Simulation summary

monoclinic CuCdGaS3 [Cm] | HSE06 | cell volume V 251.7 Å³ | number of atoms in the cell 12